Computed values

Within r²SCAN and r²SCAN+rVV10, α-mercury sulfide (remark: signs depend on the cell's orientation) is found to have an ions' part of the Pockels coefficient (r11) of 2.95 pm/V and an ions' part of the Pockels coefficient (r41) of -1.21 pm/V.
LaAl3(BO3)4 [R32] was studied in r²SCAN (remark: signs depend on the cell's orientation), where its ions' part of the Pockels coefficient (r11) equals -0.50 pm/V and its ions' part of the Pockels coefficient (r41) equals 0.03 pm/V.
SrAgInF6 [P4_2nm] was studied in r²SCAN (remark: signs depend on the cell's orientation), where its ions' part of the Pockels coefficient (r13) equals -0.13 pm/V, its ions' part of the Pockels coefficient (r33) equals -0.16 pm/V and its ions' part of the Pockels coefficient (r51) equals -0.57 pm/V.
Hf2TiNi4Sb4 [I-42m] was studied in r²SCAN (remark: signs depend on the cell's orientation), where its ions' part of the Pockels coefficient (r41) equals -0.47 pm/V and its ions' part of the Pockels coefficient (r63) equals -0.47 pm/V.
BaGeB2Se6 [P1] was studied in r²SCAN (remark: signs depend on the cell's orientation), where its ions' part of the Pockels coefficient (r22) equals 0.48 pm/V, its ions' part of the Pockels coefficient (r11) equals 0.55 pm/V, its ions' part of the Pockels coefficient (r53) equals -0.07 pm/V, its ions' part of the Pockels coefficient (r31) equals -0.11 pm/V, its ions' part of the Pockels coefficient (r61) equals -0.11 pm/V and its ions' part of the Pockels coefficient (r13) equals 0.75 pm/V.
rhombohedral cesium lead fluoride was studied in r²SCAN (remark: signs depend on the cell's orientation), where its ions' part of the Pockels coefficient (r51) equals 5.30 pm/V, its ions' part of the Pockels coefficient (r22) equals 4.85 pm/V, its ions' part of the Pockels coefficient (r13) equals 5.20 pm/V and its ions' part of the Pockels coefficient (r33) equals 4.52 pm/V.
Within r²SCAN, NaBe4SbO7 [P6_3mc] (remark: signs depend on the cell's orientation) is found to have an ions' part of the Pockels coefficient (r33) of 1.28 pm/V, an ions' part of the Pockels coefficient (r13) of -0.55 pm/V and an ions' part of the Pockels coefficient (r51) of -0.54 pm/V.
Within r²SCAN, Zn2InTaN4 [Pmn2_1] (remark: signs depend on the cell's orientation) is found to have an ions' part of the Pockels coefficient (r33) of -0.23 pm/V, an ions' part of the Pockels coefficient (r51) of 0.55 pm/V, an ions' part of the Pockels coefficient (r13) of 0.48 pm/V, an ions' part of the Pockels coefficient (r23) of 0.20 pm/V and an ions' part of the Pockels coefficient (r42) of 0.25 pm/V.